{"compound": "C18H15IF3NO", "space_group": "P1", "method": "DFT (LDA)", "cell volume V [Å³]": 383.5, "number of formula units Z": 1, "volume per atom [Å³]": 9.834}
{"compound": "V2N", "space_group": "P42/mnm", "method": "SCAN", "cell volume V (6 atoms) [Å³]": 63.27, "volume per atom [Å³]": 10.55}
{"compound": "rock-salt NTi", "space_group": "Fm-3m", "method": "DFT-PBE", "volume of the conventional unit cell [Å³]": 76.94, "number of atoms in the cell": 8, "volume per atom [Å³]": 9.618}
{"compound": "intermetallic Ti4WRu3", "space_group": "P4/mmm", "method": "DFT-r2SCAN", "unit cell volume [Å³]": 118.3, "number of atoms in the cell": 8}
{"compound": "copper zinc oxide Cu3Zn5O8", "space_group": "Amm2", "method": "MACE-MPA-0 (machine-learned potential)", "volume of the unit cell (32 atoms) [Å³]": 390.6}
{"compound": "B2 BaO", "method": "DFT-PBEsol", "volume of the unit cell [Å³]": 35.80, "number of formula units Z": 1}
{"compound": "intermetallic Ag3Cd", "space_group": "Pm-3m", "method": "DFT-PBEsol", "conventional cell volume [Å³]": 69.43, "number of atoms in the cell": 4}
{"compound": "F3HOSi", "space_group": "P-1", "method": "r2SCAN+rVV10", "volume of the unit cell [Å³]": 104.3, "number of atoms in the cell": 12, "volume per atom [Å³]": 8.690}
{"compound": "O6Si2Sn", "space_group": "C2", "method": "DFT-PBE", "cell volume [Å³]": 268.0, "number of formula units Z": 2, "volume per atom [Å³]": 14.89}
{"compound": "indium zirconium fluoride In2ZrF11", "space_group": "Ibam", "method": "DFT-r2SCAN", "volume of the unit cell (56 atoms) [Å³]": 789.0}
{"compound": "indium gallium sulfide InGaS2", "space_group": "P2_1/m", "method": "WC", "volume of the conventional unit cell (8 atoms) [Å³]": 214.8, "volume per atom [Å³]": 26.85}
{"compound": "In4As2S3", "space_group": "P1", "method": "r2SCAN+rVV10", "unit-cell volume (9 atoms) [Å³]": 241.4}
{"compound": "HfMg2Pt4ScSr2", "space_group": "C222", "method": "DFT-r2SCAN", "volume of the unit cell (20 atoms) [Å³]": 448.9}
{"compound": "Cl4F2Rb2V", "space_group": "C2/m", "method": "r2SCAN+D3(BJ)-ATM", "cell volume (Z = 2) [Å³]": 445.4}
{"compound": "calcium tungsten oxide CaWO4", "space_group": "I4_1/a", "method": "PET-MAD-S 1.6 (machine-learned potential)", "volume of the unit cell [Å³]": 312.6, "number of formula units Z": 4}
{"compound": "LuBiH2O2S2", "space_group": "Pm", "method": "DFT-PBEsol", "cell volume V [Å³]": 124.5, "number of formula units Z": 1}